First-principles data

r2SCAN+rVV10 predicts that orthorhombic SiS2 has an E_form of -0.7 eV per atom. In experiments on it, the formation enthalpy is -0.8658 eV/atom (298 K).
r²SCAN gives SnLa2F8 (C2/m, No. 12) a 44 component of the elastic stiffness tensor in Voigt notation of 49.8 GPa, a 55 component of the elastic stiffness tensor in Voigt notation of 29.4 GPa, a 66 component of the elastic stiffness tensor in Voigt notation of 33.8 GPa, a 15 component of the elastic stiffness tensor in Voigt notation of -27.4 GPa, a 25 component of the elastic stiffness tensor in Voigt notation of 0.2 GPa and a 35 component of the elastic stiffness tensor in Voigt notation of -2.1 GPa.
r²SCAN predicts that beta1-Ni3Si has a zero-point lattice expansion ΔV/V of 0.60 % of volume, an equilibrium volume at 300 K of 10.52 Å^3/atom, a ρ(300 K) of 8.05 g/cc, a B_static of 240 GPa, a bulk modulus at 0 K of 234 GPa and a bulk modulus at 300 K of 228 GPa. Experimentally, Ni3Si (Pm-3m) has a density of 7.857 g/cm³ (X-ray).
r²SCAN gives SnIn8 (I4/mmm, No. 139) an electron occupation of the 5p subshell per tin atom of 2.3 and a centre of gravity of the occupied Sn 5p states with respect to the Fermi energy of -3.07 eV.
r2SCAN+rVV10 with HSE06 band edges gives Au(001) bonded to baddeleyite-type ZrO2(111) an n-type barrier height of 1.83 eV. As measured, Au on ZrO2 has a Schottky barrier for electrons of 3.5 eV (ALD film on (100) Si, internal photoemission).
r2SCAN+DMFT at 600 K with U = 5.3 eV, J = 0.66 eV and a fixed double counting predicts that CaLa2Fe3Ru3Ge6 (I-4m2) (u: 5.3, j: 0.66, double counting: fixed, bands: r2scan, kelvin: 600) has a proportion of states on the magnetic ions at the poorer edge of the DMFT band gap, defined as 0 if the gap is absent or set by a broad band of 0.00 %.
r²SCAN predicts that Mg2Pd2InGa (Pmc21) has a Bader volume averaged over Mg sites of 6.5 Å³, a Bader volume averaged over Pd sites of 27.4 Å³, a Bader volume averaged over In sites of 20.1 Å³ and a Bader volume averaged over Ga sites of 18.3 Å³.
r²SCAN gives LuNaCs2F6 (Fm-3m, No. 225) an EFG tensor eigenvalue Vzz for Cs of 0.00 ×10²¹ V/m², an EFG tensor eigenvalue Vzz for Na of 0.00 ×10²¹ V/m², an EFG tensor eigenvalue Vzz for Lu of 0.00 ×10²¹ V/m², an EFG tensor eigenvalue Vzz for F of 1.92 ×10²¹ V/m² and an asymmetry parameter of the electric field gradient at F of 0.00.
r²SCAN predicts that AlZnPd4Zr2 (P-3m1, No. 164) has a reflectivity (450 nm) of 46 %, a reflectivity (550 nm) of 42 %, a reflectivity (633 nm) of 34 % and a reflectivity (650 nm) of 35 %.
r2SCAN+U shifted to the HSE06 gap gives MnCaO3 (Imma, No. 74) a calculated offset of the absorption onset above the band gap of 0.32 eV, an E_onset (direct absorption, α = 10/μm) of 2.75 eV, an α at 589 nm (direct transitions only) of 0.00 per μm and a theoretical maximum power conversion efficiency of a 0.5 μm thick solar cell from direct absorption of 8.7 %.
r²SCAN predicts that Na4InIr3S8 (R-3m) has an occupied S 3p band center relative to the valence band maximum of -3.42 eV.
r²SCAN predicts that orthorhombic BeSiN2 (Pna21, No. 33) has a net magnetization of 0.0 Bohr magnetons per atom.
r²SCAN predicts that amorphous Al0.94Si0.06OxNy (N/(N+O) = 0.28) (remark: a learned potential made the glass) has a static relative permittivity εr of 8.506.
r²SCAN gives ZnRu4Ti5 (P4/mmm, No. 123) a shortest Ti–Ru distance of 2.64 Å and a shortest Ti–Zn distance of 2.70 Å.
r2SCAN with HSE06 band edges gives Va(Ga) in Al2GaCu3Se6 (C2, No. 5) (remark: further charges may be stable) a number of unpaired electrons per defect of charge -1 of 2 and a number of unpaired electrons per defect of charge -3 of 0.00.
r2SCAN+rVV10 predicts that C12H14CdCl2N2 (P21/c) has a Bader volume averaged over N sites of 13.6 Å³, a Bader volume averaged over H sites of 6.3 Å³, a Bader volume averaged over Cd sites of 15.7 Å³, a Bader volume averaged over C sites of 10.1 Å³ and a Bader volume averaged over Cl sites of 31.3 Å³.
r2SCAN+rVV10 gives Ba2MnHfSe5 (Cmc21) a modulus of rigidity of 22.6 GPa, a Young's modulus of 57.7 GPa, a Poisson ratio (ν) of 0.28, a ρ_calc of 5.96 g/cc, a B of 42.1 GPa and a universal anisotropy index A^U of 0.54.
r2SCAN+rVV10 predicts that C10H4F2I2N2 (C2/c, No. 15) has an energy above the ground-state hull of 340 meV/atom, an atomisation energy per atom of 5.13 eV per atom, a ρ_calc of 2.60 g/cc and a formation energy with SOC of -0.092 eV per atom.
r²SCAN predicts that In2AgMg5 (Imm2, No. 44) has an EFG tensor eigenvalue Vzz for Ag of 2.26 ×10²¹ V/m² and an asymmetry parameter of the electric field gradient at Ag of 0.93.
r2SCAN+rVV10 predicts that SiO2(10-10) (P3221)/Mg2PN3(100) (Cmc21) has a shortest film–substrate distance of 1.73 Å.
r2SCAN+rVV10 with HSE06 band edges gives monolayer ZrS2 on Pb(100) (remark: this method failed a lab check: a barrier's change between two contacts, against spectra) an n-type barrier height of 0.299 eV and a p-type barrier height of 1.69 eV.
SCAN predicts that rhombohedral B4C has a ρ_calc of 2.51 g/cc. When it is measured, the density is 2.51 g/cm³ (icosahedral).
r2SCAN shifted to the HSE06 gap with spin–orbit coupling predicts that Pb2CdO2ICl (Cm) has a principal index of refraction at λ = 589 nm with vibration direction 47° from c of 2.34, a b-axis refractive index at 589 nm of 2.46 and a refractive index n at 13° from [100] (λ = 589 nm) of 2.51.
r²SCAN predicts that HfTiMn2 (P4/mmm) has a reflectance dip wavelength of 470 nm and a reflectivity at the dip wavelength of 39 %.